spinel CoCr2O4 (space group Fd-3m) by r2SCAN meta-GGA -> phonon MFP at 50% of cumulative κ$_L$ at 300 K from the Boltzmann transport equation with r2SCAN 192.0 nm, four-phonon contribution to the total scattering rate of heat-carrying phonons at 300 K (BTE, r2SCAN) 4.0 %